Ta3Te2 [I4/mmm]
functional: PBEsol with the coupling to phonons, with spin-orbit coupling
Sommerfeld coefficient γ, with spin-orbit coupling: 9.05 mJ/(mol K²)